Simulation summary

Formula & Space group & Functional & Remark & Total magnetic moment per formula unit [μB] \\
\hline
Cu3Sn4O12 & Im-3 & r²SCAN & - & 1.00 \\
CaFeO2 & P4/mmm, No. 123 & GGA-PBEsol & other calculations of this phase find no net moment & 3.04 \\
Zr4MnNiP2 & Pm, No. 6 & r²SCAN & - & 0.00 \\
half-Heusler NiZnSb & - & GGA-PBEsol & - & 0.00 \\
LiIrS2 & P-3m1 & r²SCAN & - & 0.00 \\
A15 V3Al & - & OFR2 & other calculations of this phase find no net moment & 1.37 \\
Rb3TlMn2Cl9 & P-3m1, No. 164 & r2SCAN+U+rVV10 & - & 0.00 \\
Li3CoNi3Al7 & R3m, No. 160 & r²SCAN & - & 0.00 \\
barium diazenide & Pbcn, No. 60 & r²SCAN & - & 0.00 \\
Sr4Ni3F14 & P-62m & PBE+U & another spin order may be lower & 2.00 \\
Ru2P2S & C2/m, No. 12 & r2SCAN+rVV10 & the magnetic order is undecided & 0.18 \\
Ag2GeTeO6 & R3 & r²SCAN & - & 0.00 \\
ThBr2Cl2 & C2/m, No. 12 & r2SCAN+rVV10 & - & 0.00 \\
NaTaB3 & R-3m, No. 166 & r2SCAN+rVV10 & - & 0.00 \\
LaV3O9 & P21/m, No. 11 & r²SCAN & - & 0.00 \\
Sr2NpZrO6 & C2/m, No. 12 & r²SCAN & - & 0.00 \\
WRuCoNi & Pmmm, No. 47 & rev-vdW-DF2 & other calculations of this phase find no net moment & 0.69 \\
Ca(OH)Cl·5H2O & C2, No. 5 & r²SCAN & - & 0.00 \\
Sn2GeO6 & Pbcn, No. 60 & r2SCAN+rVV10 & - & 0.00 \\
CaCuFeF7 & C2/c & PBE+U & - & 0.00 \\
calcia & P63/mmc, No. 194 & HSE06 & - & 0.00 \\
SbAsO4 & P21/m, No. 11 & r²SCAN & - & 0.00 \\
Ti4CoCu & P4/mmm, No. 123 & r²SCAN & - & 0.70 \\
Nb6PtSb & Pm-3, No. 200 & r²SCAN & - & 1.55 \\
Ga2AlSe2S2 & R-3m, No. 166 & r2SCAN+rVV10 & - & 0.00 \\
W8Ir2PtC7 & P-6m2, No. 187 & r²SCAN & - & 0.00 \\
LiMnPO5 & C2, No. 5 & r2SCAN+U & - & 0.00 \\
KYbP2O7·2H2O & P21/c, No. 14 & r²SCAN & the magnetic order is undecided & 1.00 \\
LuTiB2O6 & R-3, No. 148 & GGA-PBE & another spin order may be lower & 1.0 \\
BaVFeO4 & Cm & r²SCAN & - & 0.00 \\
CrAsP & C2/m & r²SCAN & - & 0.00 \\
GaV4O8 & C2 & r²SCAN & - & 0.00 \\